Calculated properties

We ran DD-r2SCANH with spin-orbit coupling on rhombohedral Cs₂Pb₂O₃ (space group R3̄m) and found that its calculated electronic band gap is 2.20 eV. When Mn3Ni3GeAs2 (space group P3m1) is calculated with r2SCAN meta-GGA, the density is 7.13 g/cm^3, the E_hull (compound itself excluded from the hull) is 18 meV/atom, the atomisation energy per atom is 4.06 eV per atom and the D(E_F) is 0.35 per eV per atom. When CrB-type LuGa is calculated with r2SCAN meta-GGA, the formation enthalpy is -0.69 eV per atom. When rhombohedral K₃BiF₆ (space group R3̄) (temperature: 300) is calculated with PET-OMAD, anharmonic (SCPH) (on a structure that the potential relaxed and DFT didn't), the lowest static phonon frequency in the supercell at room temperature (SCPH, machine-learned potential) is -14 cm^-1, the SCPH static frequency of the lowest cell-doubling phonon at room temperature with an MLIP is 5 cm^-1, the static frequency of the lowest-lying zone-centre optic mode, provided it is polar, at room temperature by SCPH with a machine-learning interatomic potential is -14 cm^-1 and the SCPH anharmonicity score at room temperature computed with a machine-learned interatomic potential is 0.42. We ran r2SCAN meta-GGA on orthorhombic PbPt₂O₄ (space group Pnma) and found that its calculated smallest direct gap is 1.10 eV. When hexagonal Ca₃NiGa₃Ge₂ (space group P6̄2m) is calculated with DFT (PBE), the ω_p,min over all directions is 2.95 eV, the largest principal value of the plasma frequency tensor is 3.47 eV, the root mean square Fermi velocity is 5.22 10⁵ m/s, the product of bulk resistivity and electron mean free path is 25.4 10⁻¹⁶ Ω m², the (ρλ)_min (best transport axis) is 24.1 10⁻¹⁶ Ω m² and the ρλ along the worst axis is 28.4 10⁻¹⁶ Ω m². When cesium silver antimony chloride double perovskite (space group Fm3̄m) (+3.6% biaxial (111) strain at constant perpendicular cell length) is calculated with GLLB-SC, the electron band mass is 0.36 mₑ. We ran r2SCAN+rVV10 on rhombohedral TbBiTe₃ (space group R3m) and found that its formation enthalpy is -0.95 eV per atom. When SrZn2As2 (space group P-3m1) is calculated with DFT (PBEsol), the calculated electronic band gap is 0.30 eV. When tetragonal MgZnO₂ (space group P4/mmm) is calculated with HSE06 hybrid DFT (remark: doubtful: it includes the strain energy of another functional's geometry), the mixing energy relative to MgO and ZnO in the Fm3̄m structure is -3.315 meV/atom. When MoPt2-type VPt₂ is calculated with optB88-vdW, the near-Fermi-level density of states (DOS, window half-width ≈ 0.2 eV) is 0.680 states/eV per atom and the average v_F is 4.721 10⁵ m/s. We ran r2SCAN meta-GGA on orthorhombic Pt₂Be (space group Cmcm) and found that its cell volume per atom is 12.8 A^3/atom. When monoclinic K₂MoO₃S (space group C2/m) is calculated with r2SCAN, of the electrons alone, at long wavelengths, the optical anisotropy Δn is 0.159 and the refractive index is 1.741. When monoclinic KTlBi₂S₄ (space group P2/m) is calculated with G0W0 with spin-orbit coupling, the calculated electronic band gap is 0.79 eV. We ran PW91 on the (100) surface of PtNiSi (space group I-4m2) (9.7 Å film) and found that its work function φ is 5.08 eV. When orthorhombic BaNi₂Ge (space group Pmmn) is calculated with r2SCAN meta-GGA, the formation enthalpy is -0.19 eV per atom. We ran r2SCAN meta-GGA on monoclinic Cd₂AsCl₂ (space group P2₁/c) and found that its density is 4.71 g/cm^3, its E_hull (compound itself excluded from the hull) is 3 meV/atom and its atomisation energy per atom is 2.42 eV per atom. When NaTlSeS2 (space group Cmc21) is calculated with r2SCAN+rVV10, the cell volume per atom is 24.4 A^3/atom. When TiAl3-type TaGa₃ is calculated with PET-OMat-S (machine-learned potential), the elastic modulus C44 is 66.82 GPa, the isotropic Poisson ratio (VRH) is 0.262, the longitudinal wave velocity of the polycrystalline aggregate is 4.757 km/s, the transverse wave speed c_T in a polycrystalline solid is 2.701 km/s and the Debye characteristic temperature from elastic data is 354.6 K. When the (100) face of tetragonal Al₅As₄Sb (space group I4̄m2) (8.2 Å slab) is calculated with HSE06 hybrid DFT, the calculated smallest valence-to-conduction band gap at the same k-point is 1.890 eV. We ran r2SCAN+U on triclinic Fe₃O₂F₅ (space group P1̄) and found that its maximum local magnetic moment is 3.97 Bohr magnetons, its magnetisation μ_0M is 0.00 T and its magnetic energy difference ΔE = E_other − E_FM (lowest-energy other order) is -186 meV per magnetic atom. In the lab, LaAlO3 (perovskite, R-3c) shows a band gap of 5.6 eV. We ran r2SCAN meta-GGA on cubic LaAlO3 (space group Pm-3m) and found that its calculated smallest direct gap is 4.14 eV. We ran DFT (PBE) on cubic NbTc₂Si (space group Fm3̄m) and found that its magnetic moment per atom is 0.00 μB per atom. We ran DFT (PBE) on monoclinic TbZr₃NbGa₃ (space group C2/m) and found that its bulk modulus B_0 is 102 GPa.